First-principles data

## stannite-type Cu2CdGeTe4, Cd_Cu, at the allowed chemical potentials that minimize its formation energy
r2SCAN+rVV10 with HSE06 band edges results
formation energy (EF = Eg/2): 0.45 eV